Computed values

## defect chalcopyrite HgGa2Se4 (space group I-4)
r2SCAN results
net magnetic moment: 0.00 μB/formula unit

## Be16TeSe7S8 (space group I-42m)
r²SCANh results
net magnetic moment per f.u.: 0.00 μB

## Na4Fe7O12 (space group C2)
r²SCAN+U results
total spin moment per formula unit: 26.00 μB

## Fe1 Hf1 Li1 O6 Ti1 (space group R3)
PBEsol results
remark: another spin order may be lower
net moment: 5.0 μB/formula unit